Computed values

NbSi4C5 (space group R3m)
functional: GFN1-xTB (tight binding)
volume of the unit cell (hexagonal axes, Z = 3): 353.3 Å³
volume per atom: 11.78 Å³